Task: estimate the MS2 result for TiAgZnAl (Pmmm, no. 47).
Answer: unit-cell volume 62.35 Å³ and number of atoms in the cell 4

Q: What does r2SCAN+U give for V3Mo(PO4)6 (P1, no. 1)?
A: The unit cell volume (34 atoms) is 437.2 Å³.

Task: estimate the SevenNet-0 (machine-learned potential) result for SnSi5C3Ge3 (Cm, no. 8).
Answer: volume of the conventional unit cell (Z = 2) 378.3 Å³ and volume per atom 15.76 Å³

Q: What does GGA-PBEsol give for SrCaAsN (Cmcm, no. 63)?
A: The unit cell volume is 337.7 Å³ and the number of formula units Z is 4.

Q: What does GGA-PBEsol give for AgCu5 (P4/mmm, no. 123)?
A: The volume of the conventional unit cell is 73.55 Å³ and the number of atoms in the cell is 6.

Q: What does GGA-PBEsol give for La6Cu3Ni (Amm2, no. 38)?
A: The unit cell volume (Z = 2) is 496.5 Å³ and the volume per atom is 24.83 Å³.

Task: estimate the HSE result for CuGaI4 (C2, no. 5).
Answer: conventional cell volume 484.3 Å³ and number of atoms in the cell 12

Task: estimate the r²SCAN result for LaY2H6 (Immm, no. 71).
Answer: unit cell volume (Z = 2) 230.9 Å³

Task: estimate the r²SCAN result for Li2In3AlGe2Sb2 (C2, no. 5).
Answer: unit cell volume (20 atoms) 509.6 Å³ and volume per atom 25.48 Å³

Task: estimate the PET-OMat-S+D3(BJ) (machine-learned potential) result for MnBi2Te4 (R-3m, no. 166) (remark: not the ground state).
Answer: conventional cell volume (hexagonal axes, Z = 3) 643.6 Å³

Task: estimate the r²SCAN result for YSc2Ir (Pnma, no. 62).
Answer: unit cell volume 371.5 Å³ and number of atoms in the cell 16

Q: What does EAM (force field) give for AgAl3 (Pm-3m, no. 221)?
A: The unit cell volume (4 atoms) is 66.79 Å³.